{"compound": "triclinic WLuO4Cl", "space_group": "P-1", "method": "r2SCAN meta-GGA", "electronic dielectric constant": 3.46, "lattice contribution to the static dielectric constant": 4.95, "index of refraction (n)": 1.86, "birefringence Δn": 0.065, "below-bandgap Fresnel reflectance": 0.090, "high-frequency polarizability α∞ [Å³ per formula unit]": 12.7}
{"compound": "rhombohedral V2CGe", "space_group": "R3m", "method": "HSE06 hybrid DFT", "N(E) within ~0.2 eV of EF [states/eV per atom]": 0.452, "mean Fermi speed [10⁵ m/s]": 3.117}
{"compound": "triclinic Al3Ag", "space_group": "P-1", "method": "r2SCAN meta-GGA", "DOS at EF [per eV per atom]": 0.32}
{"compound": "orthorhombic Ti3Zr2Pb5O15", "space_group": "Cmm2", "method": "r2SCAN meta-GGA", "formation energy [eV/atom]": -2.6}
{"compound": "monoclinic Sr2SeO4F2", "space_group": "C2/c", "system": "T = 300 K", "method": "r2SCAN meta-GGA", "a-axis κph within one 100 nm crystallite [W m-1 K-1]": 1.6, "b-axis κph within one 100 nm crystallite [W m-1 K-1]": 1.8, "phonon thermal conductivity in the c direction inside one 100 nm grain [W m-1 K-1]": 2.0}
{"compound": "monoclinic V2CrTe4", "space_group": "Cm", "method": "DFT (PBEsol)", "density [g/cc]": 7.482, "mean nearest-neighbour distance [Å]": 2.640, "lattice constant a [Å]": 13.82, "lattice parameter b [Å]": 3.621, "length of lattice vector c [Å]": 6.583, "interaxial angle β in the conventional cell [degrees]": 116.4}
{"compound": "Co3Ni", "space_group": "Pm-3m", "method": "PET-OMat-S (machine-learned potential)", "min. optical phonon freq. at Γ (imag. as negative) [1/cm]": 175.3}
{"compound": "monoclinic Sn6TeSe3S2", "space_group": "C2/m", "method": "r²SCAN+rVV10", "absorption cross section per particle volume (C_abs/V) for a small sphere immersed in water, 400 to 700 nm [μm²/μm³]": 10, "absorption cross section per particle volume (C_abs/V) for a small sphere immersed in water, 700 to 1350 nm [μm²/μm³]": 2.5}